DFT results

orthorhombic VAlO4 [Imma, #74]; DFT-r2SCAN; net moment per formula unit 0.00 μB
IrVO4 [P21/c]; DFT-HSE06; net moment per formula unit 0.00 μB
orthorhombic CuRb2Sb [Cmcm, #63]; HSEsol; net moment per formula unit 0.00 μB
orthorhombic AgBr [Cmmm, #65]; DFT-r2SCAN; net moment per formula unit 0.00 μB
UO2(SO4) [P21/c]; r2SCAN+rVV10; net moment per formula unit 0.00 μB
monoclinic Mg3Sr2H10 [C2/m, #12]; DFT-r2SCAN; net moment per formula unit 0.00 μB
orthorhombic ThSrBaO4 [Cmc2_1, #36]; DFT-r2SCAN; net moment per formula unit 0.00 μB
FeAu2AlO4 [C2/m]; r2SCAN+U; net moment per formula unit 0.00 μB
CaPtBi [F-43m]; DFT-r2SCAN; net moment per formula unit 0.00 μB
trigonal Bi2Mg3; r2SCAN+rVV10; net moment per formula unit 0.00 μB
orthorhombic Ti7C6N [Immm, #71]; DFT-r2SCAN; net moment per formula unit 0.00 μB
ReF4 [Cmce]; r2SCAN+rVV10; net moment per formula unit 0.00 μB
tetragonal Ru3CrLa2P4 [P-4m2, #115]; LAK (remark: doubtful; another spin order may be lower); net moment per formula unit 3.25 μB
Co2Al3 [I4/mmm]; DFT-r2SCAN; net moment per formula unit 0.00 μB
W2Co3Ag [R-3m]; optB88-vdW (remark: another spin order may be lower); net moment per formula unit 2.97 μB
trigonal VHfI6 [P-31m, #162]; rVV10 (remark: not the ground state); net moment per formula unit 2.99 μB